With r2SCAN+rVV10, we obtain for trigonal Sn<sub>3</sub>Hg<sub>2</sub>PbS<sub>6</sub> (P-31m) a unit cell volume (Z = 1) of 285.4 Å³ and a volume per atom of 23.78 Å³. Calculations on trigonal La<sub>2</sub>AgIn<sub>3</sub> (P3m1) with PET-OMAD-S (machine-learned potential) yield a unit cell volume of 158.7 Å³ and a number of formula units Z of 1. Calculations on monoclinic Hf<sub>2</sub>Se<sub>3</sub>Te (Cm) with rVV10 yield a unit cell volume of 328.7 Å³, a number of formula units Z of 2 and a volume per atom of 27.39 Å³. Calculations on hcp Sc (P6<sub>3</sub>/mmc) with vdW-DF2 yield a unit cell volume of 49.94 Å³ and a number of atoms in the cell of 2. With PW91, we obtain for gray antimony (Sb) a unit cell volume (hexagonal axes, 6 atoms) of 195.0 Å³. With PBEsol, we obtain for Hf3ZrO8 (P-4m2) a unit cell volume of 130.4 Å³, a number of atoms in the cell of 12 and a volume per atom of 10.87 Å³. With r²SCAN, we obtain for tetragonal Cu<sub>6</sub>SnWS<sub>8</sub> (P-4m2) a unit cell volume (16 atoms) of 299.8 Å³. Calculations on orthorhombic Fe<sub>2</sub>PtCo (Pmmm) with EAM (force field) yield a unit cell volume of 47.75 Å³, a number of atoms in the cell of 4 and a volume per atom of 11.94 Å³. Calculations on SnSiGe2 (P3m1) with PET-MAD-S 1.6 (machine-learned potential) yield a unit cell volume (12 atoms) of 300.2 Å³ and a volume per atom of 25.02 Å³. With r2SCAN+rVV10, we obtain for trigonal KBiHgBr<sub>6</sub> (P312) a unit cell volume of 318.0 Å³ and a number of formula units Z of 1. With rev-vdW-DF2, we obtain for trigonal VSn<sub>2</sub>SSe<sub>5</sub> (P3m1) a unit cell volume (9 atoms) of 212.5 Å³. Calculations on monoclinic MgAuBiTe<sub>3</sub> (P2<sub>1</sub>/m) with r²SCAN yield a unit cell volume (12 atoms) of 362.3 Å³. With r2SCAN+U, we obtain for monoclinic K<sub>2</sub>PuBr<sub>2</sub>Cl<sub>4</sub> (C2/m) a unit cell volume (Z = 2) of 590.6 Å³ and a volume per atom of 32.81 Å³. Calculations on triclinic BaGe<sub>2</sub>O<sub>5</sub> (P-1) with r²SCAN yield a unit cell volume (16 atoms) of 199.0 Å³ and a volume per atom of 12.44 Å³. Calculations on orthorhombic Pt<sub>6</sub>AuCu<sub>5</sub> (Immm) with EAM (force field) yield a unit cell volume of 320.7 Å³, a number of formula units Z of 2 and a volume per atom of 13.36 Å³. With PBEsol, we obtain for orthorhombic ZrTaTi<sub>2</sub>Si<sub>4</sub> (Pmmm) a unit cell volume (Z = 1) of 122.7 Å³. With r2SCAN+rVV10, we obtain for orthorhombic Mn<sub>2</sub>O<sub>3</sub>(OH) (Pmn2<sub>1</sub>) a unit cell volume of 254.2 Å³ and a number of formula units Z of 4. With r²SCAN, we obtain for cubic MgPt<sub>4</sub>Ag (F-43m) a unit cell volume of 411.3 Å³ and a number of formula units Z of 4. Calculations on LaZn2Sn2 (Cmcm) with r²SCAN yield a unit cell volume (20 atoms) of 469.8 Å³. With PBE, we obtain for cubic MnAl (Pm-3m) a unit cell volume of 25.93 Å³, a number of atoms in the cell of 2 and a volume per atom of 12.96 Å³. With MACE-MPA-0 (machine-learned potential), we obtain for InB3Sb2As2 (Amm2) a unit cell volume of 311.9 Å³, a number of atoms in the cell of 16 and a volume per atom of 19.49 Å³. With PBEsol, we obtain for tetragonal Pt<sub>3</sub>Zn (P4/mmm) a unit cell volume of 58.04 Å³ and a number of formula units Z of 1. Calculations on orthorhombic Sr<sub>6</sub>SiGeO<sub>2</sub> (Pmn2<sub>1</sub>) with PBEsol yield a unit cell volume of 502.8 Å³ and a number of formula units Z of 2. With PBEsol, we obtain for BaSrCdLaTe4 (P2/m) a unit cell volume of 276.4 Å³ and a number of formula units Z of 1. With B1WC, we obtain for orthorhombic Mg<sub>2</sub>Cd<sub>2</sub>S<sub>3</sub>Se (Cmm2) a unit cell volume of 387.9 Å³, a number of formula units Z of 2 and a volume per atom of 24.25 Å³. With MACE-MPA-0 (machine-learned potential), we obtain for Ta4VPd (Amm2) a unit cell volume of 202.9 Å³ and a number of formula units Z of 2. With PET-OMAD-S (machine-learned potential), we obtain for rhombohedral In<sub>2</sub>Ga<sub>2</sub>PAs<sub>3</sub> (R3m) a unit cell volume (hexagonal axes) of 595.0 Å³, a number of atoms in the cell of 24 and a volume per atom of 24.79 Å³. Calculations on monoclinic InGa<sub>3</sub>N<sub>4</sub> (Pm) with PET-OMAD-S (machine-learned potential) yield a unit cell volume (8 atoms) of 98.87 Å³. Calculations on hexagonal BaAu<sub>2</sub> (P6/mmm) with PET-MAD-S 1.6 (machine-learned potential) yield a unit cell volume (Z = 1) of 84.72 Å³. Calculations on ZrTaGe2 (Pmm2, No. 25) with PET-OMAD-S (machine-learned potential) yield a unit cell volume (4 atoms) of 70.38 Å³. Calculations on SbSe2 (P-3m1) with r2SCAN+rVV10 yield a unit cell volume of 79.45 Å³ and a number of formula units Z of 1. With MACE-MPA-0 (machine-learned potential), we obtain for monoclinic Ca<sub>2</sub>Cd<sub>3</sub>ZnO<sub>6</sub> (C2) a unit cell volume of 483.2 Å³, a number of atoms in the cell of 24 and a volume per atom of 20.14 Å³.